First-principles data

Formula  Symmetry  Case  Functional  Remark  Result
KP2S7V  C2  at 300 K  r2SCAN  -  median speed (heat carriers along the worst direction) 1.3 km/s; median lifetime (heat carriers along the worst direction) 2.7 ps
Al7Cu16Yb6  Fm-3m  -  r2SCAN  -  states at the Fermi level per eV per atom of its element (Yb 5d) 0.65; states at the Fermi level per eV per atom of its element (Yb 4f) 2.96; states at the Fermi level per eV per atom of its element (Cu 3d) 0.10; states at the Fermi level per eV per atom of its element (Al 3p) 0.48
CrO8P2Ra  C2/m  -  r2SCAN+U  -  volume 14 Å³/atom
FeGeRuTi  F-43m  -  WC  -  lowest optical phonon at the zone centre (negative if imaginary) 222.7 cm⁻¹
Ga2AlAs3  Imm2  -  HSEsol  -  net magnetic moment 0.0 μB/atom
BaCa2S3  P-3m1  -  r2SCAN+rVV10  -  formation energy -2.4 eV/atom
IrNb5Pt4  P4/mmm  -  r2SCAN  -  nearest neighbours (Nb–Ir) 2.78 Å; nearest neighbours (Nb–Nb) 2.81 Å; nearest neighbours (Pt–Pt) 2.81 Å
CoF6Tl2  C2/m  -  r2SCAN+U  -  net magnetic moment 0.0 μB/atom
Ga2GeTe  I-42d  -  HSE06 + spin-orbit coupling  -  undoped Seebeck coefficient with scattering by density of states (600 K) -800 μV/K; undoped Seebeck coefficient with scattering by density of states (900 K) -503 μV/K
CaIr2  P63/mmc  -  r2SCAN  metallic, and in good metals electrons carry most of the heat  bulk over shear modulus 2.33; longitudinal sound speed 4.67 km/s; transverse sound speed 2.44 km/s; mean sound speed 2.73 km/s; Debye temperature 312 K; minimum lattice thermal conductivity 0.78 W/(m K)
Sc8Cu2Al  C2/m  -  r2SCAN  -  mean Bader charge (Cu) -1.65 e; mean Bader charge (Al) -2.32 e
Cs2TeBr4I2  I4/mmm  -  LDA  doubtful: it includes the strain energy of another functional's geometry  formation energy -1.3 eV/atom
R-3m B6O(10-11) on P42/mnm TiO2(101), fit 2  -  -  r2SCAN+rVV10 with HSE06 band edges  -  valence offset (film less substrate) 1.47 eV; conduction offset (film less substrate) 0.901 eV
Cu3MgO6Rh2  C2/m  -  r2SCAN  the magnetic order is undecided  net magnetic moment 0.1 μB/atom
O1-CoO2  -  -  r2SCAN+U+rVV10  -  elastic constant (C11) 337 GPa; elastic constant (C12) 109 GPa; elastic constant (C13) 18.3 GPa; elastic constant (C33) 47.2 GPa; elastic constant (C44) 11.7 GPa; elastic constant (C14) -5.9 GPa
monoclinic ZrO2  P21/c  Ti on Zr's site next to interstitial O  r2SCAN  -  binding energy (positive if they attract) (Ti_Zr(0) + O_i(+2) → Ti_Zr–O_i(+2)) 0.40 eV; binding energy (positive if they attract) (Ti_Zr(0) + O_i(+1) → Ti_Zr–O_i(+1)) 0.35 eV; binding energy (positive if they attract) (Ti_Zr(0) + O_i(0) → Ti_Zr–O_i(0)) 0.03 eV; binding energy (positive if they attract) (Ti_Zr(0) + O_i(-2) → Ti_Zr–O_i(-2)) 0.26 eV